{"formula": "RhRuNbGe", "sg": "I-4m2", "xc": "DFT (r2SCAN)", "energy above hull [meV/atom]": 53, "cohesive energy [eV/atom]": 5.98, "states at Fermi level [per eV per atom]": 0.28, "unenhanced Sommerfeld coefficient [mJ/(mol K²)]": 2.64, "density [g/cm³]": 10.42}